{"compound": "amorphous Si0.63Mg0.28B0.09O1.675", "method": "r2SCAN", "remark": "a learned potential made the glass", "low-frequency dielectric constant": 5.565}
{"compound": "Ni7GaSb2As2", "space_group": "I4/mmm, tetragonal", "method": "r2SCAN", "occupation n_5s per Sb atom": 1.8, "occupied Sb 5s band centre relative to EF [eV]": -9.59, "occupation n_5p per Sb atom": 3.3, "occupied Sb 5p band centre relative to EF [eV]": -3.76, "occupation n_4s per As atom": 1.7, "occupied As 4s band centre relative to EF [eV]": -11.47}
{"compound": "TaNbZn4Tl2", "space_group": "P4/mmm, tetragonal", "system": "biaxial ε∥ = -1%, (110) plane", "method": "PBEsol", "near-Fermi-level density of states (DOS, window half-width ≈ 0.4 eV) [states/eV per atom]": 0.309, "energy relative to the unstrained structure [meV atom⁻¹]": 2.778, "mean in-plane stress σ∥ (positive = tensile) [GPa]": -2.524}
{"compound": "Hf3Fe2Cu", "space_group": "P4/mmm, tetragonal", "method": "r2SCAN", "nearest-neighbour bond length d(Hf–Fe) [Å]": 2.69, "nearest-neighbour bond length d(Hf–Cu) [Å]": 2.81}
{"compound": "Ba2HfSnO6", "space_group": "Fm-3m, cubic", "method": "r2SCAN", "nearest-neighbour bond length d(Sn–O) [Å]": 2.07, "nearest-neighbour bond length d(Hf–O) [Å]": 2.08, "nearest-neighbour bond length d(Ba–O) [Å]": 2.94}
{"compound": "Sn3Ge3S2Se2Te2", "space_group": "Pmm2, orthorhombic", "system": "1/1 SL", "method": "PBEsol", "volume per atom [Å^3/atom]": 25.1}
{"compound": "YTaON2", "space_group": "P-1, triclinic", "method": "r2SCAN", "nearest-neighbour bond length d(Ta–N) [Å]": 1.96, "nearest-neighbour bond length d(Ta–O) [Å]": 2.09, "nearest-neighbour bond length d(Y–O) [Å]": 2.25, "nearest-neighbour bond length d(Y–N) [Å]": 2.32}
{"compound": "Zn2TeS", "space_group": "Cm", "system": "F on Te's site, site 2a at 0.43 0 0.79", "method": "DD-RSH-CAM", "trap level Et − Ev (−/+) [eV]": 1.79, "trap depth Ec − Et (−/+) [eV]": 0.74}
{"compound": "Ca2AuZn7", "space_group": "P-4m2, tetragonal", "method": "r2SCAN", "plasma frequency [eV]": 6.24, "square root of the mean-square Fermi velocity [×10⁵ m/s]": 7.95, "product of electrical resistivity ρ and carrier mean free path λ [×10⁻¹⁶ Ω m²]": 10.6, "lowest Drude plasma frequency [eV]": 5.01, "max. plasma freq. [eV]": 6.77, "ρλ product along the best axis [×10⁻¹⁶ Ω m²]": 8.88}
{"compound": "Cu2CdGeTe3S", "space_group": "Cm, monoclinic", "method": "HSE06 with spin–orbit coupling", "ni at 600 K [per cm³]": 2.8e+16, "ni at 900 K [per cm³]": 5.4e+17}
{"compound": "Ra(H2S)(SH)2", "space_group": "Pmc21, orthorhombic", "method": "r²SCAN+rVV10 shifted to the HSE06 gap", "static refractive index n(0)": 1.87, "optical permittivity ε_opt": 3.51, "refractive index n (λ = 589 nm)": 1.92, "Δn(λ → ∞)": 0.092, "birefringence value (Δn) at λ = 589 nm": 0.105, "Abbe coefficient": 27}
{"compound": "Be2InO2(PO4)", "space_group": "C2/c, monoclinic", "method": "r2SCAN", "me* (DOS) [m_e]": 0.62, "effective conduction band density of states (300 K) [per cm³]": 1.2e+19, "energy separation to the next conduction band [eV]": 1.66, "valence-band hole effective mass [m_e]": 2.5, "valence-band density-of-states effective mass [m_e]": 10, "effective DOS Nv (T = 300 K) [per cm³]": 8.1e+20}
{"compound": "CaRh2Si", "space_group": "Pnma", "method": "r2SCAN", "volume per atom [Å^3/atom]": 16.6}
{"compound": "Sn4As2P", "space_group": "I-42m, tetragonal", "method": "r²SCAN+rVV10", "Sn 5s contribution to N(EF) in states per eV per Sn atom": 0.18, "Sn 5p contribution to N(EF) in states per eV per Sn atom": 0.32, "As 4s contribution to N(EF) in states per eV per As atom": 0.031, "As 4p contribution to N(EF) in states per eV per As atom": 0.62, "P 3p contribution to N(EF) in states per eV per P atom": 0.27}
{"compound": "Hf2Te3", "space_group": "C2/m, monoclinic", "method": "r²SCAN+rVV10", "mean atoms-in-molecules (AIM) charge on Hf [e]": 1.57, "mean atoms-in-molecules (AIM) charge on Te [e]": -1.05}
{"compound": "cubic GaSb(100)/cubic Th3P4(100), coincidence cell 2", "method": "r²SCAN+rVV10 with HSE06 band edges", "valence band step from Th3P4 to GaSb [eV]": 0.320, "conduction band step from Th3P4 to GaSb [eV]": 0.388}